Calculated properties

Crystal	Space group	Method	Remark	Result
La2MnAlO6	P4/mmm	DFT (r2SCAN)	-	mean combined spin moment of each Mn atom and the polarization it induces 3.98 Bohr magnetons
SrLaFeRuO6	Pc	r2SCAN+U	Some of its fitted couplings may be false, so none of these values can be relied on	mean combined spin moment of each Fe atom and the polarization it induces 5 Bohr magnetons; mean combined spin moment of each Ru atom and the polarization it induces 2 Bohr magnetons
Ru(HF2)F3	C2/c	r2SCAN+rVV10	-	mean combined spin moment of each Ru atom and the polarization it induces 2 Bohr magnetons
MgFeP	P4/nmm	DFT (r2SCAN)	-	mean combined spin moment of each Fe atom and the polarization it induces 2.93 Bohr magnetons
TiVMoMn	P4mm	DFT (r2SCAN)	-	mean combined spin moment of each V atom and the polarization it induces 0.99 Bohr magnetons; mean combined spin moment of each Mn atom and the polarization it induces 2.47 Bohr magnetons
K2ReCl4F2	I4/mmm	r2SCAN+rVV10	-	mean combined spin moment of each Re atom and the polarization it induces 3 Bohr magnetons
CoTiWO6	P-31c	r2SCAN+U	-	mean combined spin moment of each Co atom and the polarization it induces 3 Bohr magnetons
Ag2Cu2O3	I4_1/amd	DFT (r2SCAN)	-	mean combined spin moment of each Cu atom and the polarization it induces 0.85 Bohr magnetons
Na4MnGe2Se6	C2	DFT (r2SCAN)	-	mean combined spin moment of each Mn atom and the polarization it induces 5 Bohr magnetons
low-temperature clinopyroxene LiVSi2O6	-	r2SCAN+U	-	mean combined spin moment of each V atom and the polarization it induces 2 Bohr magnetons
Rb2IrF6	P-3m1	DFT (r2SCAN)	-	mean combined spin moment of each Ir atom and the polarization it induces 1 Bohr magnetons
CoRhF6	C2	r2SCAN+U	-	mean combined spin moment of each Co atom and the polarization it induces 3 Bohr magnetons; mean combined spin moment of each Rh atom and the polarization it induces 1 Bohr magnetons